Simulation summary

| crystal | symmetry | theory | R(450 nm) [%] | R(550 nm) [%] | R(633 nm) [%] | R(650 nm) [%] |
|---|---|---|---|---|---|---|
| ScPd7Ge2 | I4/mmm | r2SCAN meta-GGA | 57 | 58 | 56 | 56 |